Calculated properties

Within DFT-r2SCAN, BaRhPdIn2 (P4/nmm) is found to have a ⟨V_Bader⟩(Ba) of 26.3 Å^3, a ⟨V_Bader⟩(Rh) of 26.5 Å^3, a ⟨V_Bader⟩(Pd) of 23.8 Å^3 and a ⟨V_Bader⟩(In) of 22.2 Å^3.

Within DFT-r2SCAN, monoclinic Al₁₀Si₂O₁₉ (No. 6) is found to have a ⟨V_Bader⟩(Al) of 3.4 Å^3, a ⟨V_Bader⟩(Si) of 2.9 Å^3 and a ⟨V_Bader⟩(O) of 15.4 Å^3.

monoclinic Na₆H₅F (No. 12) was studied in DFT-r2SCAN, where its ⟨V_Bader⟩(Na) equals 9.4 Å^3, its ⟨V_Bader⟩(H) equals 17.3 Å^3 and its ⟨V_Bader⟩(F) equals 17.9 Å^3.

tetragonal MnAu₄ (No. 139) was studied in DFT-r2SCAN, where its ⟨V_Bader⟩(Mn) equals 10.8 Å^3 and its ⟨V_Bader⟩(Au) equals 18.7 Å^3.